r2SCAN + SOC gives YAcBi2O6 (R3, No. 146) a SOC-induced valence-band spin splitting of 85 meV, a spin-splitting energy ΔE (CB) of 330 meV and a spin-splitting coefficient αCB of 1.3 eV Å.

r2SCAN + SOC gives electrons in the conduction band of RhAsS (Pca21, No. 29) (remark: The undoped crystal's own electrons and holes change the coefficient by 10 μV/K or more up to 10¹⁸ per cm³ at 900 K, and the second set's often at heavier doping and lower temperature too. Those values hang on the gap, and on giving electrons and holes the same relaxation time. r2SCAN usually makes a gap too narrow. HSE06 gives these bands a gap of 1.83 eV) a maximum PF/τ at 300 K of 24 ×10¹⁰ W/(m K² s), a maximum PF/τ at 600 K of 64 ×10¹⁰ W/(m K² s) and a maximum PF/τ at 900 K of 96 ×10¹⁰ W/(m K² s).

r²SCAN predicts that Ca6NbO8 (Fm-3m, No. 225) has a B/G of 1.54, a longitudinal wave velocity of 7.59 km/s, a transverse sound velocity of 4.48 km/s, a Debye sound velocity vD of 4.96 km/s, a Debye temperature (ΘD) of 609 K and a κL,min of 1.6 W/m-K.

r²SCAN gives Ba2CaCuGa2F14 (C2/c, No. 15) (remark: without LO-TO splitting) an ω_max(Γ) of 562 cm⁻¹.

r²SCAN predicts that Sc5Ni4Cu (P4/mmm, No. 123) has a hyperbolic window width of 0.00 eV and an average interband dielectric loss factor ε″ over the 800–2500 nm band of 13.

r2SCAN+rVV10 gives (H5O2)2(SO4) (P-421c) a mean Bader charge on hydrogen atoms of 0.66 e, a mean Bader charge on sulfur atoms of 4.08 e and a mean Bader charge on oxygen atoms of -1.34 e.

r2SCAN+rVV10 predicts that CaLa2Te4 (I-42d, No. 122) has a r2SCAN-BTE κl ∥ a at 300 K of 0.98 W/m-K, a phonon thermal conductivity along b at 300 K from r²SCAN Boltzmann transport calculations of 0.98 W/m-K, a κL along c at 300 K (r2SCAN-BTE) of 1.01 W/m-K, a phonon MFP at 50% of cumulative κL at 300 K from the Boltzmann transport equation with r2SCAN of 9.1 nm, a r2SCAN-BTE orientationally averaged lattice thermal conductivity at 300 K in the isotopically pure limit of 1.00 W/m-K and a four-phonon contribution to the total scattering rate of heat-carrying phonons at 300 K (BTE, r2SCAN) of 12.8 %.

r2SCAN+rVV10 predicts that a (1 0 -3)-oriented surface of C14H10Li2O6 (P21/c, No. 14) (top layer H (out of C2H2O), then H (out of C2H2), C (out of C2H2O4), half a layer of C2H2, C, O (out of C2H2O), LiC, C2H2 (out of C2H2O), C4H4O4 (out of C6H6O4), C, C2HO (out of C2H2O) and LiC) has a half the trace of the surface stress tensor (tensile positive) of 0.0 N/m.

HSE predicts that Fe on Si's site in amorphous Na2Si2O5 (mean over sites) (remark: this method failed its lab check; a learned potential made the glass; HSE06 spreads holes too much in silica) has a transition level ε(+/0) measured from the VBM of 0.73 eV, a transition level ε(+/0) measured down from the CBM of 4.49 eV, a transition level ε(0/-) measured from the VBM of 1.78 eV, a transition level ε(0/-) measured down from the CBM of 3.43 eV, a transition level ε(-/2-) measured from the VBM of 4.46 eV and a transition level ε(-/2-) measured down from the CBM of 0.76 eV.

MS1 gives CoSn (Cmcm) a V/N of 16.5 Å³ per atom.

r2SCAN with HSE06 band edges gives O vacancy in BaV2O6 (C222) (site 8l at 0.17 0.0 0.7, in the growth that favours it most) (remark: further charges may be stable) a formation energy (charge +2, Fermi level at VBM) of -4.72 eV and a formation energy (charge +1, Fermi level at VBM) of -1.79 eV.

r²SCAN predicts that CoPt3 (P4/mmm, No. 123) has a ħω_p of 7.16 eV, a r.m.s. Fermi speed of 6.11 ×10⁵ m/s, a resistivity–mean free path product (ρλ) of 6.55 ×10⁻¹⁶ Ω m², a min. plasma freq. of 5.79 eV, a Drude plasma energy (maximum over directions) of 7.75 eV and a ρλ along the most favorable axis of 5.64 ×10⁻¹⁶ Ω m².